At the HSE06+D3 level, carbon dioxide (CO$_{2}$) (space group Cmce) (P = 0.5 GPa) shows a theoretical band gap of 8.38 eV.
According to HSE06 hybrid DFT, Cs$_{2}$KCd$_{2}$Cl$_{7}$ (space group I4/mmm) has a theoretical band gap of 3.88 eV.
According to r2SCAN meta-GGA, K2Na(O2)4 (space group P-1) has a theoretical band gap of 0.18 eV.
According to DFT (PBEsol), BeAg2GeSe4 (space group Aem2) has a theoretical band gap of 0.00 eV.
At the HSE06 hybrid DFT level, Ag2P3 (space group C2/m) shows a theoretical band gap of 1.02 eV.
At the HSE06+D3(BJ) level, Hf2Ti2SSe7 (space group P3m1) (+1% biaxial strain in the (0001) plane) shows a theoretical band gap of 0.28 eV.
At the DFT (PBEsol) level, LaY$_{3}$Pd$_{4}$O$_{10}$ (space group Pm) (-2.4% (001) biaxial strain) shows a theoretical band gap of 1.46 eV.
At the r2SCAN meta-GGA level, Zr2Se3 (space group C2/c) shows a theoretical band gap of 0.00 eV.
At the HSE06 hybrid DFT level, hexagonal elpasolite Cs$_{2}$NaGaF$_{6}$ shows a theoretical band gap of 8.62 eV.
At the HSE06 hybrid DFT level, ZrNbO$_{3}$N (space group P2$_{1}$) shows a theoretical band gap of 3.77 eV.
According to DD-RSH-CAM with spin-orbit coupling, gallium oxide (Ga$_{2}$O$_{3}$) (space group I4/m) has a theoretical band gap of 6.59 eV. Measurements on Ga2O3 (β) find a band gap of 4.6 eV (bulk sample, REELS).
At the r²SCAN+rVV10 level, C24H30Co2N4O16 (space group P-1) shows a theoretical band gap of 1.53 eV.
According to DD-PBE0, calcium cyanamide (CaCN$_{2}$) (space group R$\bar{3}$m) has a theoretical band gap of 5.88 eV.
According to r2SCAN meta-GGA, SnPb$_{4}$Se$_{5}$ (space group R$\bar{3}$m) (ε = +2.4% along [1$\bar{1}$00], all other strain components zero) has a theoretical band gap of 0.34 eV.
At the r2SCAN meta-GGA level, MgMnZn$_{6}$ (space group Pmm2) shows a theoretical band gap of 0.00 eV.
According to GW (G₀W₀@r²SCAN), orthorhombic lanthanum tantalate has a theoretical band gap of 5.43 eV.
According to HSE06 hybrid DFT, BaAg$_{2}$GeSeS$_{3}$ (space group Cm) has a theoretical band gap of 1.44 eV.
According to HSE06 hybrid DFT, AgBe2GaS4 (space group I-42m) has a theoretical band gap of 3.52 eV.
At the HSE06+D3(BJ) level, a two-dimensional crystal of ZrMoSe$_{4}$ (space group Cm) (2 layers thick) shows a theoretical band gap of 0.66 eV.